DFT results

| Compound | Space group | Method | Calculated minimum vertical band gap [eV] |
|---|---|---|---|
| GeSi4C5 | I-4m2 | r2SCAN0 | 3.409 |